DFT results

tetragonal GePtRuSi (P4mm, tetragonal) was studied in MACE-MPA-0 (machine-learned potential), where its cell volume (Z = 1) equals 58.06 Å³. orthorhombic CuKLa₂S₃Se (Cmcm, orthorhombic) was studied in r2SCAN meta-GGA, where its unit-cell volume (Z = 4) equals 855.4 Å³. rhombohedral MgMoN₆W₂ (R3m, rhombohedral) was studied in r2SCAN meta-GGA, where its cell volume V (hexagonal axes, 30 atoms) equals 286.8 Å³. Gd2Si2O7 (C2/m) was studied in SevenNet-l3i5+D3(BJ) (machine-learned potential), where its conventional cell volume equals 297.9 Å³, its number of formula units Z equals 2 and its volume per atom equals 13.54 Å³. Within GGA-PBEsol, LiRh2In (Fm-3m) is found to have a unit cell volume of 232.2 Å³ and a number of formula units Z of 4. Within MACE-MPA-0+D3(BJ) (machine-learned potential), orthorhombic Br₂CdI₂Mg (Pmm2, orthorhombic) is found to have a conventional cell volume of 213.1 Å³, a number of formula units Z of 1 and a volume per atom of 35.52 Å³. Within GGA-PBEsol, rhombohedral Nb₅Ti₂ (R3̄m, rhombohedral) is found to have a volume of the unit cell (hexagonal axes) of 361.1 Å³ and a number of atoms in the cell of 21. tetragonal AuIn₂Ti (P4/mmm, tetragonal) was studied in MACE-MPA-0 (machine-learned potential), where its unit cell volume equals 78.06 Å³ and its number of formula units Z equals 1. Within r2SCAN meta-GGA, TiRhCoSn (F-43m) (remark: not the ground state) is found to have a volume of the conventional unit cell of 240.2 Å³ and a number of formula units Z of 4. Within GGA-PBEsol, Th3Rh3AlGa2 (Amm2) is found to have a unit cell volume (Z = 2) of 356.5 Å³. rhombohedral F₆InTl (R3̄, rhombohedral) was studied in PW91, where its volume of the conventional unit cell (hexagonal axes) equals 395.2 Å³ and its number of atoms in the cell equals 24. Rb3La2Ir2O12 (P-4m2) was studied in r2SCAN meta-GGA, where its unit cell volume (Z = 1) equals 311.4 Å³. MnCoPdNi (Pmmm) was studied in GGA-PBE, where its cell volume V equals 50.88 Å³ and its number of atoms in the cell equals 4. YTi4N6 (C2/m) was studied in r2SCAN meta-GGA, where its volume of the conventional unit cell equals 244.9 Å³, its number of formula units Z equals 2 and its volume per atom equals 11.13 Å³. Within BLYP, monoclinic Ge₄Ni₂PdRu (Pm, monoclinic) is found to have a cell volume of 128.4 Å³ and a number of formula units Z of 1. Within PET-OMAD-S (machine-learned potential), tetragonal Sn₂TaV (I4mm, tetragonal) is found to have a volume of the conventional unit cell of 163.9 Å³, a number of atoms in the cell of 8 and a volume per atom of 20.48 Å³.